Calculated properties

orthorhombic Ni$_2$ScYSi$_4$ (Amm2) was studied in DFT-r2SCAN, where its imaginary part of the dielectric constant due to interband transitions at 3 eV equals 14 and its imaginary part of the dielectric constant due to interband transitions at 5 eV equals 9.8.
Within DFT-PBEsol, orthorhombic calcium thiosilicate (Ama2) is found to have a volume of 21.9 Å³/atom.
Within r2SCAN + spin-orbit coupling, holes in monoclinic B$_8$O (Cm) is found to have a (PF/τ)_max (300 K, abs(S) ≥ 100 μV/K) of 3.3 ×10¹⁰ W/(m K² s).
monoclinic GaIn$_2$Ca$_2$ (C2/m) was studied in DFT-r2SCAN, where its E$_f$ equals -0.55 eV per atom.